DFT results

crystal & symmetry & functional & calculated band gap Eg [eV] \\
\hline
SrB2O3(OH)2 & P2_1, monoclinic & hybrid DFT (HSE06) & 7.4 \\
RaSi6N8 & Imm2, orthorhombic & an optimally tuned hybrid with spin-orbit coupling & 5.2 \\